Computed values

Crystal & Symmetry & Case & Theory & Remark & Surface energy [J/m2] \\
\hline
In3SbTe2 & Immm & (001) surface, ending in half a plane of InSb over In & r2SCAN+rVV10 & - & 0.58 \\
hexagonal Ga1 Ir1 Zn1(10-10) surface & P-62m, hexagonal & 8.2 Å thick film & HSE06 hybrid DFT & doubtful: it includes the strain energy of another functional's geometry & 1.44 \\
orthorhombic Cu1 O4 Ru1(100) surface & Cmmm, orthorhombic & - & r2SCAN meta-GGA & - & 0.73 \\
monoclinic Cu2 S1 Se3 Si1 Zn1(221) surface & Cm, monoclinic & - & r2SCAN meta-GGA & - & 0.47 \\
orthorhombic Cu1 Rh1 Si1(100) surface & Pnma, orthorhombic & - & r2SCAN meta-GGA & - & 1.26 \\
cubic Ni1 Sb1 Zn1(110) surface & F-43m, cubic & treated as non-magnetic & r2SCAN meta-GGA & - & 1.05 \\
monoclinic Hg2 O7 S2(10-1) surface & P2, monoclinic & - & r2SCAN meta-GGA & - & 0.13 \\
TaNb4 & I4/m & (121) surface, ending in TaNb4 over TaNb4 & r2SCAN meta-GGA & - & 2.29 \\
orthorhombic Y2 Zn3(112) surface & Immm, orthorhombic & - & r2SCAN meta-GGA & - & 1.12 \\
monoclinic Hf2 N6 Sc1 Zr3(001) surface & C2/m, monoclinic & terminated by a half layer of Zr over 3 N & r2SCAN meta-GGA & - & 3.00 \\
monoclinic Mn1 Pd1 Sb6(010) surface & C2/m, monoclinic & - & r2SCAN meta-GGA & - & 0.55 \\
monoclinic Al9 Mg3 N1 O15(110) surface & Pm, monoclinic & - & r2SCAN meta-GGA & may be polar & 2.17 \\
HgNb8P4Se8 & P-6m2 & (0001) surface & r2SCAN+rVV10 & - & 0.19 \\
CsCl-type YAg(111) surface & - & terminated by a half layer of Ag over Y & r2SCAN meta-GGA & - & 1.18 \\
rhombohedral Al1 Ca2 O6 Ta1(10-17) surface & R3, rhombohedral & - & r2SCAN meta-GGA & - & 1.13 \\
cubic Ag1 Mg2 Sc1(311) surface & Fm-3m, cubic & - & r2SCAN meta-GGA & perhaps lowered by a distortion & 0.93 \\
Ti8W7 & P42/mnm & (310) surface & r2SCAN meta-GGA & - & 2.65 \\
tetragonal Cd7 Hg16 Mg8 S32 Zn1(114) surface & I-42m, tetragonal & - & r2SCAN meta-GGA & - & 0.36 \\
tetragonal Sb1 Y2(100) surface & P4/nmm, tetragonal & 11.0 Å thick film & HISS+SOC & doubtful: it includes the strain energy of another functional's geometry & 0.98 \\
tetragonal phosphonium bromide(102) surface & P4/nmm, tetragonal & - & r2SCAN+rVV10 & - & 0.44 \\
monoclinic Cu1 In1 Mg1 Te3(100) surface & Cm, monoclinic & - & r2SCAN meta-GGA & may be polar & 0.41 \\
MgBeC & P63/mmc & (10-12) surface & r2SCAN meta-GGA & - & 1.57 \\
tetragonal iron monoboride(112) surface & I4$_1$/amd, tetragonal & terminated by B over Fe & r2SCAN meta-GGA & - & 2.13 \\
tetragonal Br2 Cl2 Mg1 Rb2(100) surface & I4/mmm, tetragonal & 12.5 Å thick film & HSE06 hybrid DFT & - & 0.19 \\